Simulation summary

r2SCAN run on FePt2V2 [No. 12] finished: intensity reflection coefficient at 450 nm = 58 %, intensity reflection coefficient at 550 nm = 57 %, intensity reflection coefficient at 633 nm = 59 %, intensity reflection coefficient at 650 nm = 59 %
r2SCAN run on Na6O25Se2W6 [No. 5] finished: E above hull = 0.0 meV atom⁻¹, cohesive energy = 5.46 eV per atom, crystallographic density Dx = 5.82 g/cm3, heat of formation with spin-orbit effects included = -2.108 eV per atom
r2SCAN run on In2MgPd9 [No. 123] finished: ε1 at 633 nm = -7.6, optical dielectric constant (imaginary part, 633 nm) = 26
r2SCAN run on ordered Zn0.5Cd0.5S0.5Se0.5 [No. 8], at 1 gigapascals finished: lowest optical phonon frequency at Γ (imaginary shown as negative) = 39.45 1/cm, relative permittivity εr (electronic contribution, averaged over directions) = 5.875, long-wavelength index of refraction (isotropic average) = 2.424